DFT results

Q: What does r2SCAN+rVV10 shifted to the HSE06 gap give for Cs2TcBr2Cl4 [C2/m]?
A: The real part of the refractive index for E ∥ b at 589 nm is 1.99, the n (λ = 589 nm, E at 31° to c) is 1.99 and the refractive index at 589 nm in a direction 30° from the a axis is 2.12.

Task: estimate the r2SCAN+U shifted to the HSE06 gap result for tetragonal NiCr$_{2}$O$_{4}$ [I4$_{1}$/amd, no. 141].
Answer: real part of the refractive index at 589 nm with the electric field perpendicular to c 2.22 and refractive index n in the crystallographic c direction at λ = 589 nm 2.20

Task: estimate the r2SCAN+U+rVV10 shifted to the HSE06 gap result for NaCo2(SO3)2(OH)·H2O [P-1].
Answer: RI at 589 nm (vibration direction 46° from b) 1.66, n (λ = 589 nm, E at 39° to c) 1.75 and refractive index at 589 nm in a direction 14° from the a axis 1.77

Task: estimate the r2SCAN shifted to the HSE06 gap result for orthorhombic LuAcS$_{3}$ [Cmcm, no. 63].
Answer: real part of the refractive index for E ∥ a at 589 nm 2.63, real part of the refractive index for E ∥ b at 589 nm 2.57 and refractive index n in the crystallographic c direction at λ = 589 nm 2.57

Task: estimate the r2SCAN shifted to the HSE06 gap with spin–orbit coupling result for trigonal CsMgScI$_{6}$ [P312, no. 149].
Answer: real part of the refractive index at 589 nm with the electric field perpendicular to c 2.01 and refractive index n in the crystallographic c direction at λ = 589 nm 1.96

Q: What does r2SCAN shifted to the HSE06 gap give for tetragonal TbBi$_{2}$O$_{4}$Br [P4/mmm, no. 123]?
A: The real part of the refractive index at 589 nm with the electric field perpendicular to c is 2.40 and the refractive index n in the crystallographic c direction at λ = 589 nm is 2.30.

Task: estimate the r2SCAN shifted to the HSE06 gap result for LiAgTiF6 [P-31c].
Answer: real part of the refractive index at 589 nm with the electric field perpendicular to c 1.64 and refractive index n in the crystallographic c direction at λ = 589 nm 1.66

Q: What does r2SCAN shifted to the HSE06 gap give for triclinic NaCaP$_{3}$O$_{9}$ [P$\bar{1}$, no. 2]?
A: The refractive index at 589 nm in a direction 31° from the a axis is 1.58, the n (λ = 589 nm, E at 38° to c) is 1.59 and the RI at 589 nm (vibration direction 39° from b) is 1.60.